[r²SCAN] Cu2MgSnSe4 [Pmn21, no. 31]: non-polar reference's energy above the crystal = 157 meV/atom